Simulation summary

Formula & Space group & System & Functional & Remark & Result & measured \\
\hline
AgCu2SbTe4 & I-42m & nitrogen at an interstitial site & r²SCAN+rVV10 & with the framework broken & Eb of one added N atom -2.34 eV & - \\
AgBS2 & R3c & substitutional silicon on the boron site & r²SCAN with HSE06 band edges & - & 300 K emission peak width (FWHM) for capture of a VBM hole by the 0 charge state 0.53 eV & - \\
Ga2Se3 & P61 & on the lattice of Ga2S3 & GW (G₀W₀@r²SCAN) & - & calculated minimum direct band gap 2.323 eV & unstrained Ga2Se3 (α, sphalerite, F-43m): smallest direct gap 2.1 eV \\
Ni2InGaO5 & P-1 & - & r²SCAN+U & the magnetic order is undecided & maximum on-site magnetic moment 1.71 μ_B; energy by which FM order is favored over the best competing order -36 meV per magnetic atom & - \\
cubic VN(100)/orthorhombic Cu3Sn(001) & - & - & r²SCAN+rVV10 & - & work of interfacial separation 1.15 J m-2; minimum interfacial distance 2.06 Å; work function of the film minus that of the substrate -0.98 eV & - \\
Li3Co3MnO8 & C2/m & - & r²SCAN+U & - & density-of-states mass of conduction electrons 3.3 m0; 300 K effective density of conduction-band states NC 1.5e+20 cm⁻³; separation between the lowest conduction band and the next one of the same spin 0.32 eV; valence-band hole effective mass 5.2 m0; mh* (DOS) 9.3 m0; valence-band effective DOS at 300 K 7.1e+20 cm⁻³ & - \\
spinel ZnFe2O4 & Fd-3m & at 600 K & r²SCAN+U & - & third-order force as a percentage of the second-order force for classical thermal displacements 24; percentage share of four-phonon interactions in the scattering of heat-conducting phonons 12; Wigner coherence term as a percentage of total κL 8 & - \\
Zr2Al3 & Fdd2 & - & MS-B86bl & - & mean atomic volume 18.8 A^3/atom & - \\
Na3UGe2Te6 & C2/m & - & r²SCAN+rVV10 & - & E_f -0.70 eV atom⁻¹ & - \\
PdSi3P2 & P1 & holes & r²SCAN with spin–orbit coupling & The undoped crystal's own electrons and holes change the coefficient by 10 μV/K or more up to 10¹⁸ per cm³ at 300 K, up to 10¹⁹ at 600 K and up to 10²⁰ at 900 K, and the second set's often at heavier doping and lower temperature too. Those values, of which some even have their sign reversed, hang on the gap, and on giving electrons and holes the same relaxation time. r2SCAN usually makes a gap too narrow. HSE06 gives these bands a gap of 0.35 eV & maximum S²σ/τ at 300 K 12 ×10¹⁰ W/(m K² s); maximum S²σ/τ at 600 K 32 ×10¹⁰ W/(m K² s); maximum S²σ/τ at 900 K 52 ×10¹⁰ W/(m K² s) & - \\
CaSb2S4 & C2 & - & r²SCAN+rVV10 & - & elastic constant C46 -0.6 GPa & - \\
MgV6O15 & P1 & - & r²SCAN+U & - & plasma frequency ωp 1.11 eV; Fermi-surface rms average of vF 3.50 ×10⁵ m/s; ρ0 × λ 138 ×10⁻¹⁶ Ω m²; smallest intraband plasma frequency 0.02 eV; largest intraband plasma frequency 1.93 eV; resistivity × MFP along the best axis 46.0 ×10⁻¹⁶ Ω m² & - \\
half-Heusler LiZnAs & F-43m & - & GW (G₀W₀@r²SCAN) & - & calculated energy gap 1.71 eV & band gap 1.51 eV \\
La3AgSnS7 & P63 & holes & HSE06 with spin–orbit coupling & - & Seebeck coefficient at 600 K and a carrier concentration of 1e+18 cm⁻³ 662 μV K⁻¹; Seebeck coefficient at 600 K and a carrier concentration of 1e+19 cm⁻³ 464 μV K⁻¹; Seebeck coefficient at 600 K and a carrier concentration of 1e+20 cm⁻³ 272 μV K⁻¹; Seebeck coefficient at 600 K and a carrier concentration of 1e+21 cm⁻³ 102 μV K⁻¹ & - \\
LaCu3 & Pmmn & - & r2SCAN & - & interband ε2 at 3 eV 12; interband ε2 at 5 eV 5.7 & - \\
ZrGa & I41/amd & - & r2SCAN & - & elastic shear modulus 82.6 GPa; E-modulus 202 GPa; Poisson's ratio (μ) 0.23; crystal density 6.96 g cm⁻³; bulk modulus of elasticity 123 GPa; elastic anisotropy index Aᵁ 0.52 & - \\
Zn2CrV3O8 & R-3 & calculated at 300 K & r²SCAN+U & - & κL 24 W/(m K); lattice thermal conductivity without isotope scattering 25 W/(m K); κL at 100 nm grain size 11 W/(m K); phononic thermal diffusivity 8.3 mm²/s; ρc_v 2.93 MJ/(m³ K); specific-heat-weighted anharmonic phonon linewidth in percent of frequency 0.87 & - \\
Fe2Rh3Zn & P4/mmm & - & r2SCAN & - & plasma frequency ωp 4.85 eV; Fermi-surface rms average of vF 7.56 ×10⁵ m/s; ρ0 × λ 20.0 ×10⁻¹⁶ Ω m²; smallest intraband plasma frequency 4.30 eV; largest intraband plasma frequency 5.10 eV; resistivity × MFP along the best axis 17.2 ×10⁻¹⁶ Ω m² & - \\
TlCuZrSe3 & Cmcm & - & r2SCAN & - & K0 40 GPa & - \\
Zr3BN & Cmcm & - & r2SCAN & - & elastic constant C44 75.2 GPa; elastic constant C55 104 GPa; elastic constant C66 97.5 GPa & - \\
C11H10O3 & P21 & - & r²SCAN+rVV10 & - & energy above the convex hull 234 meV atom⁻¹; E_coh 5.08 eV atom⁻¹; crystal density 1.43 g cm⁻³ & - \\
cubic GaP(111)B/rhombohedral BiI3(0001) & - & - & r²SCAN+rVV10 & - & work of interfacial separation 0.301 J m-2; minimum interfacial distance 2.77 Å; interface dipole 0.617 eV & - \\
MgMn2S4 & I41/amd & - & r2SCAN & - & me* in the ab plane 0.53 m0; electron effective mass along c 0.87 m0 & - \\
EuAl2Se4 & Cccm & - & r²SCAN+rVV10 & - & phonon contribution to the Helmholtz free energy (T = 50 K) 33 meV atom⁻¹; phonon contribution to the Helmholtz free energy (T = 100 K) 28 meV atom⁻¹; phonon contribution to the Helmholtz free energy (T = 200 K) 7 meV atom⁻¹; phonon contribution to the Helmholtz free energy (T = 298 K) -24 meV atom⁻¹; phonon contribution to the Helmholtz free energy (T = 600 K) -162 meV atom⁻¹; phonon contribution to the Helmholtz free energy (T = 1000 K) -404 meV atom⁻¹ & - \\
BaLaAuTe3 & Cmcm & - & r²SCAN+rVV10 & - & calculated min. direct gap 1.38 eV; calculated band gap including spin-orbit coupling 0.96 eV & - \\
K2Na2ZrS3Se & Cm & - & PBEsol & - & elastic-constant Debye temperature TD 153.7 K & - \\
VFe6Sn & P4/mmm & 119Sn nuclear gamma resonance (NGR) spectrum & r2SCAN & - & isomeric shift of Sn referred to CaSnO3 or SnO2 1.32 mm/s; quadrupolar splitting for Sn -0.10 mm/s; EFG Vzz (Sn) 1.16 ×10²¹ V/m²; quadrupole asymmetry parameter for tin 0.00 & - \\
EuNiSi2 & Cmcm & - & r2SCAN & - & K0 104 GPa & - \\
ZnBeTe2 & P3m1 & - & r²SCAN shifted to the HSE06 gap with spin–orbit coupling & - & calculated blueshift of the absorption onset from the bandgap 0.60 eV; photon energy hν at the 10 per micron onset of direct absorption 3.78 eV; direct absorption coefficient at 589 nm 0.00 per μm; ideal PCE at 0.5 μm absorber thickness (direct transitions only) 6.3 % & - \\
YTaN2(0001) surface & P63/mmc & - & r2SCAN & - & work function 3.55 eV & - \\
BaSrAl2(1 1 0) surface & Cmcm & 8.8 Å thick & HSE06 & doubtful: it includes the strain energy of another functional's geometry & surface formation energy 0.65 J m-2 & - \\
BaPb5ZrO8 & Immm & - & r²SCAN0 & - & calculated minimum direct band gap 2.580 eV & - \\